Computed values

r2SCAN meta-GGA gives K2PtCl6-type potassium hexahydridosilicate a density of 1.60 g/cm³, an energy above competing phases of -84 meV/atom and a cohesive energy of 2.52 eV/atom. a learned potential, quasi-harmonic to first order, on a structure that the potential relaxed and DFT didn't predicts that LiCrF4 (Cmmm) has a mean linear thermal expansion at 300 K by a learned potential of 24.2 10⁻⁶/K, a mean Grüneisen parameter at 300 K by a learned potential of 1.16, a thermal pressure coefficient at 300 K by a learned potential of 3.63 MPa/K, a thermal expansion along a at 300 K by a learned potential of 8.0 10⁻⁶/K, a thermal expansion along b at 300 K by a learned potential of 58.4 10⁻⁶/K and a thermal expansion along c at 300 K by a learned potential of 6.2 10⁻⁶/K. r2SCAN meta-GGA predicts that SrIr2Ge (R-3m) has a volume of 22.3 Å³ per atom. HSE06 hybrid DFT predicts that potassium aluminum tetrafluoride (P4/mbm) has a calculated band gap of 9.66 eV. GW (G0W0 from PBE) predicts that T2-MgAl2C2 (P-3m1) (ε_biax = -2.4% in the (11-20) plane) has a calculated smallest direct gap of 3.590 eV. HSE06 hybrid DFT gives HgPdO2 (C2/m) a calculated least direct gap of 2.47 eV. r2SCAN meta-GGA predicts that calcium perchlorate (C2/m) has a magnetic moment of 0.00 μB per atom. r²SCAN, for the best-conducting or the mean polarisation gives Zr6RuTe2 (P-62m) an energy of the lowest plasmon for the best-conducting or the mean polarisation of 17.97 eV. DFT (PBEsol) gives ScAg2Mg (Fm-3m) a bulk modulus of 83 GPa. PBE0 predicts that Ag2BeCl4 (Fd-3m) has a calculated least direct gap of 4.60 eV and a density of 4.11 g/cm³. PET-MAD-S 1.6 (machine-learned potential) predicts that Ga3BP4 (P-43m) (remark: doubtful) has a mean lattice thermal conductivity at 300 K of 49.04 W/(m K) and a mean lattice thermal conductivity at 300 K with a single isotope of each element of 51.93 W/(m K). r²SCAN+rVV10 gives NaH3F4 (R-3) a density of 2.17 g/cm³, an energy above competing phases of -5 meV/atom and a cohesive energy of 3.53 eV/atom. r²SCAN+rVV10 predicts that 3R-gallium(II) selenide has a density-of-states mass of the electrons of 0.33 mₑ, an electron mass in the lightest direction of 0.24 mₑ, an electron mass in the heaviest direction of 0.28 mₑ, an electrons' distance to the next band at their edge of 1.22 eV, a density-of-states mass of the holes of 0.72 mₑ and a hole mass in the lightest direction of 0.15 mₑ. In the lab, GaSe (phase not stated) shows an electron mass of 1.6 m_e (along c, indirect-gap conduction band minimum) and a hole mass of 0.5 m_e (density-of-states, approximate value, p-type, Hall constant). rev-vdW-DF2 gives Bi substituting for Te (next to 3 Sb) in ScGe2SbTe5 (P3m1) (20% Bi) a lattice constant a of 4.180 Å, a lattice constant c of 17.53 Å, a mean distance from the doped site to its 3 nearest neighbours of 2.963 Å and a change in volume per atom of 0.976 %. r²SCAN+rVV10 gives RbCu3Cl4 (C2) a magnetic moment of 0.00 μB per atom. r²SCAN+D3 gives BeCH4I2 (Ama2) a volume of 19.1 Å³ per atom.